{"formula": "Ba₃MgO₄", "sg": "#221", "xc": "rigid-ion Morse (force field)", "remark": "doubtful: the cell and its end members may not have kept one structure", "enthalpy of mixing ΔH_mix from the Fm-3m end members MgO and BaO [meV per atom]": 333.8}